Simulation summary

Rb5FrF6 (C2/m, no. 12) by r2SCAN -> hole effective mass along [10−1] 1.8 mₑ, effective hole mass parallel to b 31 mₑ, hole effective mass along [101] 32 mₑ
OsNbLiGe (F-43m, no. 216) by HSE06 -> calculated Eg (direct) 2.04 eV, calculated energy gap including spin-orbit interaction 0.85 eV, calculated lowest direct energy gap with spin–orbit effects 1.87 eV
ThLi2Rb2Se4 (C2/m, no. 12) by r2SCAN+rVV10 shifted to the HSE06 gap -> long-wavelength refractive index 2.19, optical permittivity ε_opt 4.79, 589 nm refractive index 2.31, birefringence in the long-wavelength limit 0.089, birefringence at 589 nm 0.117, Abbe number Vd 12
CrGeO4H (Cc, no. 9) by HSE06 -> calculated E_gap 4.06 eV
InCuSiS4 (I-4, no. 82) by r2SCAN (remark: signs depend on the cell's orientation) -> electronic contribution to the electro-optic coefficient r51 -4.49 pm/V, electronic contribution to the electro-optic coefficient r13 -4.40 pm/V, electronic contribution to the electro-optic coefficient r63 -1.11 pm/V, electronic contribution to the electro-optic coefficient r41 -1.13 pm/V
MnCrMo (Imma, no. 74) by r2SCAN+SOC -> magnetic polarization J (spin only) 0.47 T
VZn2Se4 (I-4, no. 82) by r2SCAN -> ΔEf -0.69 eV atom⁻¹
Ga2Ru2SrC (P4/mmm, no. 123) by r2SCAN -> Bader volume averaged over Sr sites 17.3 Å³, Bader volume averaged over Ru sites 17.0 Å³, Bader volume averaged over Ga sites 17.6 Å³, Bader volume averaged over C sites 10.3 Å³
P63/mmc Zr(0001) on top of C2/m In2Ge2O7(110) by r2SCAN+rVV10 (remark: this method failed a lab check: work of separation) -> W_sep 3.92 J/m2
SnCu2Ca (P63/mmc, no. 194), tin-119 Mössbauer spectra by r2SCAN -> Sn Mössbauer isomer shift with respect to CaSnO3 or SnO2 1.53 mm/s, tin quadrupole splitting Δ -0.55 mm/s, Sn-site Vzz 6.61 ×10²¹ V/m², asymmetry parameter η of the Sn EFG tensor 0.00
Zr2CuSe4 (Fd-3m, no. 227) by r2SCAN -> n(Cu 3d) per atom summed over filled states 9.7, occupied Cu 3d band centre relative to EF -2.66 eV, n(Zr 4d) per atom summed over filled states 2.8, n(Se 4p) per atom summed over filled states 4.6, occupied Se 4p band centre relative to EF -4.07 eV
PbB4O7 (Pmn21, no. 31), N_O defect, site 4b at 0.22 0.87 0.32 by HSE06 -> ε(0/−1) − Ev 1.52 eV, Ec − ε(0/−1) 4.10 eV
NiTeS (P3m1, no. 156) by r2SCAN+rVV10 -> interband contribution to ε2 at 0.5 eV 39, interband contribution to ε2 at 0.75 eV 46, interband contribution to ε2 at 1 eV 36, interband contribution to ε2 at 1.25 eV 31, interband contribution to ε2 at 1.5 eV 35, interband contribution to ε2 at 2 eV 28
BiO2 (I41/amd, no. 141) by r2SCAN -> dip position in the reflection spectrum 660 nm, dip reflectivity R_dip 1 %
C13H11N7O3 (P2/c) by r2SCAN+rVV10 shifted to the HSE06 gap -> refractive index n at 47° from [100] (λ = 589 nm) 1.49, nb(589 nm) 1.92, index of refraction at 589 nm for light polarized 33° from the c-axis 2.09
RhPd2Ni3Ca6 (Immm, no. 71) by BLYP (remark: doubtful: it includes the strain energy of another functional's geometry) -> ΔE_mix vs. Fm-3m Ca2NiPd and Fm-3m Ca2NiRh 3.445 meV/atom
Cs2MgGeTe4 (I-42m) by r2SCAN+rVV10 -> average electron effective mass 0.51 mₑ
Rh7Yb4As6 (Im-3m, no. 229) by r2SCAN -> Fermi-level density of states 1.45 per eV per atom
Sn2Co3Y (P6/mmm, no. 191) by r2SCAN -> optical absorption per unit volume of a small spherical particle in water between 400 and 700 nm 17 μm²/μm³, optical absorption per unit volume of a small spherical particle in water between 700 and 1350 nm 5.9 μm²/μm³
SrSn2Se4 (Fdd2) by r2SCAN+D4 (remark: it relaxed far from the starting structure) -> ΔEf -0.96 eV atom⁻¹
PdAgO2 (P2/m, no. 10), free holes by r2SCAN+SOC (remark: The undoped crystal's own electrons and holes change the coefficient by 10 μV/K or more up to 10¹⁸ per cm³ at 300 K, up to 10²⁰ at 600 K and up to 10²¹ at 900 K, and the second set's often at heavier doping and lower temperature too. Those values, of which some even have their sign reversed, hang on the gap, and on giving electrons and holes the same relaxation time. r2SCAN usually makes a gap too narrow. HSE06 gives these bands a gap of 1.23 eV) -> Seebeck coefficient at 600 K and a carrier concentration of 1e+18 cm⁻³ -116 μV/K, Seebeck coefficient at 600 K and a carrier concentration of 1e+19 cm⁻³ -43 μV/K, Seebeck coefficient at 600 K and a carrier concentration of 1e+20 cm⁻³ 252 μV/K, Seebeck coefficient at 600 K and a carrier concentration of 1e+21 cm⁻³ 130 μV/K
CdSrBaSbP (Cmc21, no. 36) by r2SCAN+rVV10 -> mean atomic volume 31.7 Å³ per atom
ULi2Br6 (C2/m, no. 12) by r2SCAN+U shifted to the HSE06 gap -> refractive index n along [100] at λ = 589 nm 1.86, nb(589 nm) 1.91, n(589 nm, E ⊥ ab) 1.92
ZnHf2N (P63/mmc, no. 194) by r2SCAN -> mean atomic volume 15.5 Å³ per atom
Sr3SeS2 (P-3m1, no. 164) by r2SCAN+rVV10 (remark: without LO-TO splitting) -> highest-frequency Γ mode without LO–TO splitting 262 cm-1
PdCuF4 (Pnc2, no. 30) by r2SCAN+U -> mean atomic volume 12.5 Å³ per atom
SnKBrI2 (P21/m, no. 11) by rVV10 -> mean atomic volume 37.6 Å³ per atom
Pt2ZnO3 (I-4m2, no. 119) by r2SCAN -> magnetization M 0.00 μB per atom
AlV4C2Sb (P-6m2, no. 187) by r2SCAN -> magnetization M 0.00 μB per atom
Ca4Ag2InGa (R-3m) by PET-MAD-S 1.6 (machine-learned potential) -> ΔEf -0.41 eV atom⁻¹
MnVO4 (Cmcm), u: 9.9, double counting: following, bands: pbesol, kelvin: 600 by PBEsol+DMFT at 600 K with U = 9.9 eV -> relative DMFT spectral weight of the magnetic ions at the poorer gap edge (taken as 0 for no gap or a gap set by a wide band) 38 %
InSb2Se (P4/mmm), (101) surface by r2SCAN+rVV10 -> surface energy σ 0.39 J/m2